First-principles data

formula & space group & theory & volume of the unit cell (Z = 4) [Å³] \\
\hline
KAt (potassium astatide) & F-43m & MS-B86bl & 595.3 \\